Calculated properties

| formula | symmetry | functional | density of states within about 0.2 eV of the Fermi energy [states/eV per atom] |
|---|---|---|---|
| cubic Cd$_3$PbTe$_4$ | Pm-3m, #221 | TM | 0.237 |